Crystal & Space group & Case & Theory & Remark & Result \\
\hline
Ge$_2$Mo$_2$O$_7$ & C2/m, monoclinic & - & r2SCAN+U & - & G-modulus 56 GPa; Young's modulus E 150 GPa \\
Ga$_3$Rb$_2$CsF$_{12}$ & R-3m, rhombohedral & - & r2SCAN & - & splitting of the top two valence bands 0.00 eV \\
Gd5Ir2 & C2/c & (110) surface, ending in Gd over Ir & r2SCAN & - & sphere-integrated magnetisation of the outermost gadolinium atoms 7.21 μB \\
Ca2Ni4SnAs3 & P-4m2 & - & r2SCAN & - & ρλ figure of merit along the worst transport axis 15.6 ×10⁻¹⁶ Ω m² \\
Sr6SbSe4 & Cmcm & - & r2SCAN+rVV10 & - & Sb 5s orbital occupancy per atom 1.8; occupied Sb 5s band centre relative to E$_F$ -9.11 eV; Sb 5p orbital occupancy per atom 5.0; occupied Sb 5p band centre relative to E$_F$ -2.23 eV; Se 4p orbital occupancy per atom 5.4; occupied Se 4p band centre relative to E$_F$ -3.96 eV \\
WPuC$_2$ & Pnma, orthorhombic & - & r2SCAN & - & formation energy -0.29 eV per atom \\
Sc$_3$YO$_6$ & P2$_1$/m, monoclinic & free carriers (electrons) & r2SCAN+SOC & - & thermoelectric power at 300 K and a carrier density of 1e+18 cm⁻³ -507 uV/K; thermoelectric power at 300 K and a carrier density of 1e+19 cm⁻³ -311 uV/K; thermoelectric power at 300 K and a carrier density of 1e+20 cm⁻³ -134 uV/K; thermoelectric power at 300 K and a carrier density of 1e+21 cm⁻³ -25 uV/K \\
GaFeRuCr & F-43m, cubic & - & N12 & - & density of states within about 0.4 eV of the Fermi energy 0.900 states/eV per atom; spin polarisation near the Fermi level 68.10 %; maximum atom-resolved spin moment 1.172 μB \\
NpScO$_3$ & Pnma, orthorhombic & - & r2SCAN+U & - & formation energy -3.72 eV per atom \\
rutile tantalum dioxide & - & - & PBEsol & - & density of states within about 0.2 eV of the Fermi energy 0.397 states/eV per atom \\
BiIn$_6$Mg & C2/m, monoclinic & - & r2SCAN & - & ρλ figure of merit along the worst transport axis 27.5 ×10⁻¹⁶ Ω m² \\
Rh$_2$Cs$_3$H$_9$ & P6$_3$/mmc, hexagonal & - & r2SCAN & - & in-plane (ab) hole effective mass 25 m₀; hole eff. mass (c direction) 16 m₀ \\
SnAu$_4$AgMg$_2$ & R-3m, rhombohedral & - & r2SCAN & - & mean interband ε″ (800–2500 nm) 44 \\
Ca(OH)2 on WSe2 & - & - & r2SCAN+rVV10 with HSE06 band edges & this method failed a lab check: barrier for holes & VBO (WSe$_2$ − Ca(OH)$_2$) 0.907 eV \\
aluminum arsenide & - & C$_\text{As}$-V$_\text{Al}$ complex & HSE06 & C_As–v_Al(0) can rearrange into a lower defect; C_As–v_Al can rearrange into a lower defect; v_Al(+1) can rearrange into a lower defect; v_Al can rearrange into a lower defect & complex binding energy (p-type limit, E$_F$ = E$_v$, positive if bound) 0.03 eV \\
RhLiK$_3$O$_4$ & C2/c, monoclinic & - & r2SCAN & - & electron effective mass 48.00 m₀ \\
BiSr$_2$Rb$_3$O$_6$ & C2/m, monoclinic & - & r2SCAN & - & energy above hull (E$_{hull}$) 0.0 meV/atom; atomisation energy per atom 4.04 eV per atom; density ρ 5.54 g/cc; heat of formation with spin-orbit effects included -1.909 eV per atom \\
In$_5$RhCa & P4/mmm, tetragonal & - & r2SCAN & - & ε″ (interband, 3 eV) 11; ε″ (interband, 5 eV) 5.0 \\
dirhodium phosphide & Fm-3m, cubic & Rh 3d level, reference: rhodium, in space group 225 & r2SCAN & - & Fermi-level-referenced binding energy (BE) 307.18 eV; core-level shift (CLS) -0.02 eV; ΔBE (initial-state contribution) -0.33 eV; final-state contribution to the core-level shift 0.31 eV \\
Sc$_2$CaSe$_3$ & P-3m1, trigonal & - & r2SCAN, from the optical spectrum & - & free-carrier plasma frequency ω$_p$ 3.04 eV \\
ZnCd$_2$Hg$_2$Te$_5$ & I-4m2, tetragonal & - & r2SCAN+rVV10 & - & calculated bandgap 0.44 eV \\
TaRuIrAl & Pmmm & on the lattice of TaRuIrCo & SOGGA & - & calculated bandgap 0.00 eV \\
GaZnZr & Pnma, orthorhombic & - & r2SCAN & - & unscreened Drude plasma frequency ħω_p 3.52 eV; smallest principal value of unscreened ħω_p 2.65 eV; lowest plasmon energy 15.81 eV; α$_s$ (opaque sample) 49 %; visible transmittance T$_{vis}$ at a film thickness of 10 nm 25 %; spectral width of the indefinite-permittivity range 0.00 eV \\
orthorhombic dicalcium stannide & - & - & r2SCAN & - & mean Bader basin volume V$_{Bader}$ of Ca 17.1 Å^3; mean Bader basin volume V$_{Bader}$ of Sn 61.6 Å^3 \\
Sr2AlWO6 & I4/mmm & - & r2SCAN+U & - & electron effective mass 1.10 m₀ \\
InLiKCl$_3$ & P2$_1$/m, monoclinic & - & r2SCAN+rVV10 shifted to the HSE06 gap & - & 589 nm refractive index along an indicatrix axis inclined at 24° to a 1.81; refractive index at 24° from [001] at a wavelength of 589 nm 1.85; RI at 589 nm (along b) 1.87 \\
Al$_3$PtTi$_2$ & P3m1, trigonal & - & BLYP & - & formation energy -0.36 eV per atom \\
Pt$_6$Sr$_2$GeP & Pmmn, orthorhombic & - & r2SCAN & - & ε″ (interband, 3 eV) 9.8; ε″ (interband, 5 eV) 5.7 \\
ZnCu$_2$GeTe$_4$ & Ama2, orthorhombic & - & HSE06 & - & calculated minimum direct band gap 0.353 eV \\
Al$_3$Ag$_2$Ba & C2/m, monoclinic & - & r2SCAN & - & L* (CIELAB colour) 83; a* coordinate in CIELAB color space 2; b* value -1; CIELAB chroma 2 \\
MoMnIr6 & P-6m2 & - & r2SCAN & - & bulk modulus B$_0$ 325 GPa \\
Pd$_2$MnO$_6$ & P-31m, trigonal & for T = 300 K & r2SCAN+rVV10 & - & median phonon MFP for thermal transport 150 nm; median speed of heat-carrying phonons 4.3 km/s; median lifetime of heat-carrying phonons 26 ps \\